DFT results

Within r2SCAN with HSE06 band edges, In_{Si} in zinc-blende SiC (in the growth that favours it most) (remark: further charges may be stable) is found to have a formation energy for EF in the middle of the band gap of 3.71 eV.

Within r2SCAN with HSE06 band edges, Ni on V's site in Ba2VN3 (space group Cmce) (in the growth that favours it most) is found to have a formation energy for EF in the middle of the band gap of 1.82 eV.

F_{Se} in ordered MgTe0.5Se0.5 (space group P3m1) (in the growth that favours it most) was studied in r2SCAN+rVV10 with HSE06 band edges, where its formation energy for EF in the middle of the band gap equals 1.11 eV.

Within r2SCAN with HSE06 band edges, F_{O} in strontianite (SrCO3) (site 4c at 0.1 0.25 0.59, in the growth that favours it most) (remark: further charges may be stable) is found to have a formation energy for EF in the middle of the band gap of 2.29 eV.

Within r2SCAN with HSE06 band edges, H_{i} in SrTe3O8 (space group P42/m) (in the growth that favours it most) (remark: further charges may be stable) is found to have a formation energy for EF in the middle of the band gap of 0.57 eV.

Ge_{Hg} in Ag2HgGeS4 (space group I-42m) (in the growth that favours it most) was studied in r2SCAN with HSE06 band edges (remark: further charges may be stable), where its formation energy for EF in the middle of the band gap equals 0.84 eV.

C_{N} in Hf3N4 (space group C2/m) (site 4i at 0.38 0 0.11, in the growth that favours it most) was studied in r2SCAN with HSE06 band edges, where its formation energy for EF in the middle of the band gap equals 2.14 eV.

Within r2SCAN with HSE06 band edges, O_{i} in ilmenite-type MgSnO3 (space group R-3) (in the growth that favours it most) is found to have a formation energy for EF in the middle of the band gap of 3.34 eV.

Ce_{Cd} in ordered Mg0.5Cd0.25Zn0.25S (space group I-42m) (in the growth that favours it most) was studied in r2SCAN with HSE06 band edges (remark: further charges may be stable), where its formation energy for EF in the middle of the band gap equals 1.03 eV.

Al_{Mg} in MgBeSe2 (space group I-42d) (in the growth that favours it most) was studied in r2SCAN with HSE06 band edges (remark: further charges may be stable), where its formation energy for EF in the middle of the band gap equals -0.06 eV.

Se_{Sb} in Sb2Se3 (space group C2/m) (site 4i at 0.11 0 0.45, in the growth that favours it most) was studied in r2SCAN+rVV10 with HSE06 band edges (remark: further charges may be stable), where its formation energy for EF in the middle of the band gap equals 0.84 eV.

Vac_{Fe} in FeSbSe (space group P21/c) (in the growth that favours it most) was studied in r2SCAN with HSE06 band edges, where its formation energy for EF in the middle of the band gap equals 0.94 eV.

S_{As} in Ca4As3 (space group Pbam) (site 8i at 0.16 0.18 0.23, in the growth that favours it most) was studied in r2SCAN+rVV10 with HSE06 band edges (remark: further charges may be stable), where its formation energy for EF in the middle of the band gap equals 0.47 eV.

Te vacancy in Cu2ZnGeTe3S (space group Cm) (site 2a at 0.61 0 0.2, in the growth that favours it most) was studied in r2SCAN+rVV10 with HSE06 band edges (remark: further charges may be stable), where its formation energy for EF in the middle of the band gap equals 1.65 eV.

La on Ba's site in perovskite BaZrS3 (space group Pnma) (in the growth that favours it most) was studied in r2SCAN+rVV10 with HSE06 band edges, where its formation energy for EF in the middle of the band gap equals -0.91 eV.

Within r2SCAN with HSE06 band edges, H_{i} in Mg2InPN4 (space group Pmn21) (in the growth that favours it most) is found to have a formation energy for EF in the middle of the band gap of 1.05 eV.